r2SCAN+U run on Ca2NiRuO6 [C2/m] (remark: has imaginary modes) finished: largest imaginary phonon frequency = -120 cm-1